DFT results

PET-OMat-S+D3(BJ) (machine-learned potential) predicts that Zn3ZrTi2N6 [P31m] has a volume of 11.1 Å³/atom.
r²SCAN+rVV10 gives monoclinic C$_8$H$_7$NS [P2$_1$] an electrons per atom (filled shells, S 3p) of 3.9 and a band centre from the valence band top (filled shells, S 3p) of -3.10 eV.
r²SCAN+rVV10 gives monoclinic Ba$_3$AsAt$_2$ [C2/m] a states at the Fermi level per eV per atom of its element (Ba 5d) of 0.81, a states at the Fermi level per eV per atom of its element (As 4s) of 0.013, a states at the Fermi level per eV per atom of its element (As 4p) of 0.057 and a states at the Fermi level per eV per atom of its element (At 6p) of 0.034.
hybrid DFT (HSE06) predicts that monoclinic Ba$_2$Sr$_2$PbGeS$_8$ [Pm] has a computed smallest direct gap of 2.464 eV.